First-principles data

ScInN2 in R-3m, +2.4% biaxial strain in the (10-10) plane
functional: DFT-PBEsol
εzz (z normal to the (10-10) plane): -1.362 %